formula; symmetry; case; theory; remark; result; expt.
CdGaSbS; #160; -; HSE06 hybrid DFT; -; "lattice contribution to the thermal conductivity at 300 K, maximum over all directions (Boltzmann transport, HSE06) 11.99 W m⁻¹ K⁻¹; Δκ_L/κ_L from natural to isotopically pure composition (HSE06, 300 K) 2.0 %"; -
AlN; #216; temperature: 300; HSE06 hybrid DFT; -; "lattice contribution to the thermal conductivity at 300 K, maximum over all directions (Boltzmann transport, HSE06) 313.58 W m⁻¹ K⁻¹; mean phonon thermal conductivity κ_ph at 300 K for isotopically pure material (Boltzmann transport, HSE06) 313.91 W m⁻¹ K⁻¹; τ_4ph⁻¹/τ_tot⁻¹ for heat-carrying phonons at T = 300 K (HSE06, Boltzmann equation) 2.0 %; mean free path above which phonons carry half of the heat at 300 K (Boltzmann transport, HSE06) 168.1 nm; a-axis lattice thermal conductivity at 300 K (BTE, HSE06) 313.58 W m⁻¹ K⁻¹; κ_L along b at 300 K (BTE, HSE06) 313.58 W m⁻¹ K⁻¹"; AlN (P63mc): thermal conductivity 260 W/(m K) (substrate ceramic)
Rh2UO6; #136; -; HSE06 hybrid DFT; -; lattice contribution to the thermal conductivity at 300 K, maximum over all directions (Boltzmann transport, HSE06) 34.32 W m⁻¹ K⁻¹; -
LaSe2; #14; temperature: 300; HSE06 hybrid DFT; -; "lattice contribution to the thermal conductivity at 300 K, maximum over all directions (Boltzmann transport, HSE06) 2.44 W m⁻¹ K⁻¹; mean phonon thermal conductivity κ_ph at 300 K for isotopically pure material (Boltzmann transport, HSE06) 2.36 W m⁻¹ K⁻¹; τ_4ph⁻¹/τ_tot⁻¹ for heat-carrying phonons at T = 300 K (HSE06, Boltzmann equation) 7.8 %; mean free path above which phonons carry half of the heat at 300 K (Boltzmann transport, HSE06) 14.5 nm; a-axis lattice thermal conductivity at 300 K (BTE, HSE06) 2.42 W m⁻¹ K⁻¹; κ_L along b at 300 K (BTE, HSE06) 2.44 W m⁻¹ K⁻¹"; -
Nd2Pt2O7; #227; -; HSE06 hybrid DFT; -; lattice contribution to the thermal conductivity at 300 K, maximum over all directions (Boltzmann transport, HSE06) 14.25 W m⁻¹ K⁻¹; -
RuIr2Te6; #12; temperature: 300; HSE06 hybrid DFT; "without scattering by electrons; metallic, and in good metals electrons carry most of the heat; the lattice part leaves out scattering by electrons, so may be too high"; "lattice contribution to the thermal conductivity at 300 K, maximum over all directions (Boltzmann transport, HSE06) 30.01 W m⁻¹ K⁻¹; mean phonon thermal conductivity κ_ph at 300 K for isotopically pure material (Boltzmann transport, HSE06) 18.43 W m⁻¹ K⁻¹; a-axis lattice thermal conductivity at 300 K (BTE, HSE06) 12.26 W m⁻¹ K⁻¹; κ_L along b at 300 K (BTE, HSE06) 30.01 W m⁻¹ K⁻¹; HSE06 κ_ph(300 K) along the crystallographic c axis from the Peierls–Boltzmann equation 9.48 W m⁻¹ K⁻¹"; -
YBiSe3; #160; temperature: 300; HSE06+D3; -; "lattice contribution to the thermal conductivity at 300 K, maximum over all directions (Boltzmann transport, HSE06) 4.55 W m⁻¹ K⁻¹; mean phonon thermal conductivity κ_ph at 300 K for isotopically pure material (Boltzmann transport, HSE06) 3.63 W m⁻¹ K⁻¹; τ_4ph⁻¹/τ_tot⁻¹ for heat-carrying phonons at T = 300 K (HSE06, Boltzmann equation) 5.8 %; mean free path above which phonons carry half of the heat at 300 K (Boltzmann transport, HSE06) 34.8 nm; a-axis lattice thermal conductivity at 300 K (BTE, HSE06) 4.55 W m⁻¹ K⁻¹; κ_L along b at 300 K (BTE, HSE06) 4.55 W m⁻¹ K⁻¹"; -
OsSiS; Pmn21; temperature: 300; HSE06 hybrid DFT; -; "lattice contribution to the thermal conductivity at 300 K, maximum over all directions (Boltzmann transport, HSE06) 44.49 W m⁻¹ K⁻¹; mean phonon thermal conductivity κ_ph at 300 K for isotopically pure material (Boltzmann transport, HSE06) 39.21 W m⁻¹ K⁻¹; τ_4ph⁻¹/τ_tot⁻¹ for heat-carrying phonons at T = 300 K (HSE06, Boltzmann equation) 1.6 %; mean free path above which phonons carry half of the heat at 300 K (Boltzmann transport, HSE06) 147.9 nm; a-axis lattice thermal conductivity at 300 K (BTE, HSE06) 44.49 W m⁻¹ K⁻¹; κ_L along b at 300 K (BTE, HSE06) 35.45 W m⁻¹ K⁻¹"; -
WTe3O12; P-1; -; HSE06 hybrid DFT; -; lattice contribution to the thermal conductivity at 300 K, maximum over all directions (Boltzmann transport, HSE06) 34.87 W m⁻¹ K⁻¹; -
Ni(ClO3)2; #4; temperature: 300; HSE06 hybrid DFT; without scattering by spins; "lattice contribution to the thermal conductivity at 300 K, maximum over all directions (Boltzmann transport, HSE06) 1.19 W m⁻¹ K⁻¹; mean phonon thermal conductivity κ_ph at 300 K for isotopically pure material (Boltzmann transport, HSE06) 0.94 W m⁻¹ K⁻¹; a-axis lattice thermal conductivity at 300 K (BTE, HSE06) 1.11 W m⁻¹ K⁻¹; κ_L along b at 300 K (BTE, HSE06) 0.57 W m⁻¹ K⁻¹; HSE06 κ_ph(300 K) along the crystallographic c axis from the Peierls–Boltzmann equation 1.14 W m⁻¹ K⁻¹"; -
Sr3Ge2B6O16; #2; -; HSE06 hybrid DFT; -; lattice contribution to the thermal conductivity at 300 K, maximum over all directions (Boltzmann transport, HSE06) 3.88 W m⁻¹ K⁻¹; -
CuBe4CoO6; #164; temperature: 300; HSE06 hybrid DFT; -; "lattice contribution to the thermal conductivity at 300 K, maximum over all directions (Boltzmann transport, HSE06) 169.67 W m⁻¹ K⁻¹; mean phonon thermal conductivity κ_ph at 300 K for isotopically pure material (Boltzmann transport, HSE06) 132.92 W m⁻¹ K⁻¹; τ_4ph⁻¹/τ_tot⁻¹ for heat-carrying phonons at T = 300 K (HSE06, Boltzmann equation) 4.0 %; mean free path above which phonons carry half of the heat at 300 K (Boltzmann transport, HSE06) 75.5 nm; a-axis lattice thermal conductivity at 300 K (BTE, HSE06) 169.67 W m⁻¹ K⁻¹; κ_L along b at 300 K (BTE, HSE06) 169.67 W m⁻¹ K⁻¹"; -